First-principles data

rhombohedral InSbS2 (space group R-3m, #166)
functional: r²SCAN
cell volume V (hexagonal axes, 12 atoms): 299.3 Å³
volume per atom: 24.94 Å³

rhombohedral Ca2CoSi (calcium cobalt silicide) (space group R3m, #160)
functional: r²SCAN
conventional cell volume (hexagonal axes): 312.2 Å³
number of atoms in the cell: 12

cubic Fe7InCN (space group F-43m, #216)
functional: MACE-MPA-0 (machine-learned potential)
unit cell volume (Z = 4): 449.2 Å³

B2 PdIn
functional: MACE-MPA-0 (machine-learned potential)
volume of the conventional unit cell: 35.67 Å³
number of atoms in the cell: 2
volume per atom: 17.83 Å³

marcasite-type ruthenium dinitride
functional: GGA-PBEsol
volume of the unit cell: 52.73 Å³
number of formula units Z: 2

tetragonal Cu2GaAlS4 (copper gallium aluminum sulfide) (space group I-4, #82)
functional: GGA-PBE
cell volume V (16 atoms): 306.7 Å³
volume per atom: 19.17 Å³

trigonal Ba2NiZn3Si2 (barium nickel zinc silicide) (space group P3m1, #156)
functional: r²SCAN
unit cell volume: 181.5 Å³
number of formula units Z: 1

orthorhombic LuSc2In2N5 (lutetium scandium indium nitride) (space group Imm2, #44)
functional: GGA-PBEsol
conventional cell volume (20 atoms): 242.1 Å³

rhombohedral Hg4S3Te (space group R3m, #160)
functional: vdW-DF2
cell volume (hexagonal axes): 777.2 Å³
number of formula units Z: 3

orthorhombic CuIn3Si2 (copper indium silicide) (space group Pca2_1, #29)
functional: r²SCAN
volume of the unit cell (72 atoms): 1572 Å³

chalcopyrite copper aluminum selenide
functional: optB86b-vdW
volume of the unit cell (Z = 4): 349.8 Å³

InGa12AlN14 (space group Pmc21)
functional: r²SCAN
volume of the unit cell: 647.4 Å³
number of formula units Z: 2

rhombohedral CdNiO2 (cadmium nickel oxide) (space group R-3m, #166)
functional: GGA-PBEsol
unit cell volume (hexagonal axes, Z = 3): 130.0 Å³

SnGeS2 (space group Cmc21)
functional: rev-vdW-DF2
unit cell volume: 375.5 Å³
number of formula units Z: 4

tetragonal CsFe3F10 (cesium iron fluoride) (space group P4/mmm, #123)
functional: r²SCAN+U
conventional cell volume: 215.6 Å³
number of atoms in the cell: 14

tetragonal Fr2AuI5 (francium gold iodide) (space group I4mm, #107)
functional: r²SCAN+rVV10
volume of the unit cell: 749.6 Å³
number of formula units Z: 2
volume per atom: 46.85 Å³